F6 Nb1 V1 (P$\bar{1}$) was studied in DFT-HSE06, where its electronic dielectric constant equals 2.87, its refractive index (RI) equals 1.69, its linear birefringence equals 0.062, its normal-incidence reflectivity from ε$_{∞}$ equals 0.066 and its α$_{el}$ equals 10.6 Å³ per formula unit.